crystal & method & separation work [J/m^2] & minimum interfacial distance [angstrom] & ΔΦ (Nb4O5 relative to NbC) [eV] \\
\hline
cubic NbC(100) covered by tetragonal Nb4O5(100) & r2SCAN+rVV10 & 3.07 & 2.12 & 0.671 \\